{"compound": "amorphous Te-Ge-Sb (29 at.% Ge and 20 at.% Sb, balance Te)", "method": "r2SCAN+rVV10", "remark": "a learned potential made the glass", "density [g/cm³]": 5.66}
{"compound": "KTmS2", "space_group": "R-3m", "method": "r2SCAN+rVV10", "density [g/cm³]": 4.59, "energy above competing phases [meV/atom]": -223}
{"compound": "O4Ra2Si", "space_group": "Pnma, no. 62", "method": "DFT (r2SCAN)", "density [g/cm³]": 7.52, "energy above competing phases [meV/atom]": -86, "cohesive energy [eV/atom]": 5.87}
{"compound": "GaO2Sc", "space_group": "P-1, no. 2", "method": "DFT (r2SCAN)", "density [g/cm³]": 4.42, "energy above competing phases [meV/atom]": 154, "cohesive energy [eV/atom]": 5.84, "states at Fermi level [per eV per atom]": 0.07}
{"compound": "malayaite (CaO5SiSn)", "method": "DFT (r2SCAN)", "density [g/cm³]": 4.52, "lab value": "density = 4.3 g/cm³ (malayaite)"}
{"compound": "O7TiWZr", "space_group": "P21/c, no. 14", "method": "r2SCAN+rVV10", "density [g/cm³]": 6.29, "cohesive energy [eV/atom]": 6.97}
{"compound": "amorphous Al86Mg14 oxide", "method": "r2SCAN+rVV10", "remark": "a learned potential made the glass", "density [g/cm³]": 3.14}
{"compound": "half-Heusler AuScSn", "method": "DFT (r2SCAN)", "density [g/cm³]": 8.87, "energy above competing phases [meV/atom]": -167, "cohesive energy [eV/atom]": 4.42}
{"compound": "Li2SnN2", "space_group": "P-3m1", "method": "DFT (r2SCAN)", "density [g/cm³]": 5.331, "mean distance to the nearest neighbour [Å]": 2.094, "lattice constant a [Å]": 3.259, "lattice constant c [Å]": 5.437, "mean distance from the Sn site to its 6 nearest neighbours [Å]": 2.248}
{"compound": "amorphous Zn68W20In12 oxide", "method": "r2SCAN+rVV10", "remark": "a learned potential made the glass", "density [g/cm³]": 6.13}
{"compound": "stronalsite (Al4Na2O16Si4Sr)", "method": "DFT (r2SCAN)", "density [g/cm³]": 2.91, "lab value": "density = 2.943 g/cm³ (stronalsite, minor Ba present, X-ray cell)"}
{"compound": "Ca2Pd3O8", "space_group": "C2/m", "method": "DFT (r2SCAN)", "density [g/cm³]": 5.29, "energy above competing phases [meV/atom]": 5, "cohesive energy [eV/atom]": 4.43}
{"compound": "H3NaO6Sn2", "space_group": "Cm, no. 8", "method": "r2SCAN+rVV10", "density [g/cm³]": 4.70, "energy above competing phases [meV/atom]": 43, "cohesive energy [eV/atom]": 4.26}
{"compound": "K2Cr2HAsO10", "space_group": "P3221", "method": "DFT (r2SCAN)", "density [g/cm³]": 2.86}
{"compound": "B2La3N3Ni2", "space_group": "I4/mmm, no. 139", "method": "DFT (r2SCAN)", "density [g/cm³]": 7.06, "energy above competing phases [meV/atom]": 14, "cohesive energy [eV/atom]": 5.93, "states at Fermi level [per eV per atom]": 0.35, "lab value": "density = 6.942 g/cm³ (tetragonal, calculated from X-ray cell)"}
{"compound": "Y3CoNi2", "space_group": "P4/mmm", "method": "DFT (r2SCAN)", "density [g/cm³]": 6.349, "mean distance to the nearest neighbour [Å]": 2.918, "lattice constant a [Å]": 3.398, "lattice constant c [Å]": 10.04, "mean distance from the Co site to its 8 nearest neighbours [Å]": 2.931}
{"compound": "Ba5O12Ru3", "space_group": "Pnma, no. 62", "method": "DFT (r2SCAN)", "density [g/cm³]": 6.18}
{"compound": "MnNiZr4", "space_group": "I422, no. 97", "method": "DFT (r2SCAN)", "remark": "elastically unstable", "density [g/cm³]": 6.90}
{"compound": "BSc5Se4", "space_group": "I4/m, no. 87", "method": "r2SCAN+rVV10", "density [g/cm³]": 4.76, "energy above competing phases [meV/atom]": 26, "cohesive energy [eV/atom]": 5.47, "states at Fermi level [per eV per atom]": 0.36}
{"compound": "AlO3Ti", "space_group": "P-1, no. 2", "method": "DFT (r2SCAN)", "density [g/cm³]": 4.28, "energy above competing phases [meV/atom]": 46, "cohesive energy [eV/atom]": 6.55}
{"compound": "cadmium gallate spinel", "method": "DFT (r2SCAN)", "density [g/cm³]": 6.57, "energy above competing phases [meV/atom]": -12, "cohesive energy [eV/atom]": 4.45, "lab value": "density = 6.62 g/cm³ (spinel, X-ray density)"}
{"compound": "MoTc2", "space_group": "P-3m1, no. 164", "method": "r2SCAN+rVV10", "density [g/cm³]": 10.98, "energy above competing phases [meV/atom]": 113, "cohesive energy [eV/atom]": 6.32, "states at Fermi level [per eV per atom]": 1.03}
{"compound": "α-strontium pyrovanadate", "method": "DFT (r2SCAN)", "density [g/cm³]": 4.04, "energy above competing phases [meV/atom]": -33, "cohesive energy [eV/atom]": 6.02}
{"compound": "AuBaIn2Pd", "space_group": "P4/nmm, no. 129", "method": "DFT (r2SCAN)", "density [g/cm³]": 8.70}